Calculated properties

Calculations on MgSnP [C2/m] with r2SCAN+rVV10 yield an imaginary part of the interband dielectric function at 0.5 eV of 2.7, an imaginary part of the interband dielectric function at 0.75 eV of 3.8, an imaginary part of the interband dielectric function at 1 eV of 3.2, an imaginary part of the interband dielectric function at 1.25 eV of 6.1, an imaginary part of the interband dielectric function at 1.5 eV of 6.5 and an imaginary part of the interband dielectric function at 2 eV of 5.6.
Calculations on La3Pd4Si2 [C2/m, No. 12] with r2SCAN yield an imaginary part of the interband dielectric function at 3 eV of 11 and an imaginary part of the interband dielectric function at 5 eV of 7.8.
With r2SCAN, we obtain for Mg2Rh4AlSn [P4/mmm] an imaginary part of the interband dielectric function at 3 eV of 11 and an imaginary part of the interband dielectric function at 5 eV of 8.7.
With r2SCAN+rVV10, we obtain for Y8Pt3PTe4 [R-3m] an imaginary part of the interband dielectric function at 0.5 eV of 55, an imaginary part of the interband dielectric function at 0.75 eV of 25, an imaginary part of the interband dielectric function at 1 eV of 13, an imaginary part of the interband dielectric function at 1.25 eV of 8.6, an imaginary part of the interband dielectric function at 1.5 eV of 5.3 and an imaginary part of the interband dielectric function at 2 eV of 3.0.
Calculations on TiIr6Al5 [Immm, No. 71] with r2SCAN yield an imaginary part of the interband dielectric function at 0.5 eV of 49, an imaginary part of the interband dielectric function at 0.75 eV of 29, an imaginary part of the interband dielectric function at 1 eV of 19, an imaginary part of the interband dielectric function at 1.25 eV of 16, an imaginary part of the interband dielectric function at 1.5 eV of 19 and an imaginary part of the interband dielectric function at 2 eV of 16.
With r2SCAN, we obtain for ZrNiSi2 [Cmcm, No. 63] an imaginary part of the interband dielectric function at 3 eV of 16 and an imaginary part of the interband dielectric function at 5 eV of 12.
With r2SCAN, we obtain for GaNb2S4 [Imm2] an imaginary part of the interband dielectric function at 0.5 eV of 7.1, an imaginary part of the interband dielectric function at 0.75 eV of 3.2, an imaginary part of the interband dielectric function at 1 eV of 2.1, an imaginary part of the interband dielectric function at 1.25 eV of 2.9, an imaginary part of the interband dielectric function at 1.5 eV of 2.0 and an imaginary part of the interband dielectric function at 2 eV of 3.2.
Calculations on CaLa2Pd4Ga3 [P-4m2] with r2SCAN yield an imaginary part of the interband dielectric function at 3 eV of 10 and an imaginary part of the interband dielectric function at 5 eV of 5.7.
Calculations on ScMnRh2 [Fm-3m, No. 225] with r2SCAN yield an imaginary part of the interband dielectric function at 3 eV of 15 and an imaginary part of the interband dielectric function at 5 eV of 12.
With r2SCAN, we obtain for monoclinic Nb6C5 [C2/m, No. 12] an imaginary part of the interband dielectric function at 0.5 eV of 71, an imaginary part of the interband dielectric function at 0.75 eV of 48, an imaginary part of the interband dielectric function at 1 eV of 40, an imaginary part of the interband dielectric function at 1.25 eV of 40, an imaginary part of the interband dielectric function at 1.5 eV of 35 and an imaginary part of the interband dielectric function at 2 eV of 26.
Calculations on YHfAu6 [Pmm2] with r2SCAN yield an imaginary part of the interband dielectric function at 3 eV of 9.8 and an imaginary part of the interband dielectric function at 5 eV of 9.4.
Calculations on Ti6Fe5Ru [Immm, No. 71] with r2SCAN yield an imaginary part of the interband dielectric function at 3 eV of 31 and an imaginary part of the interband dielectric function at 5 eV of 11.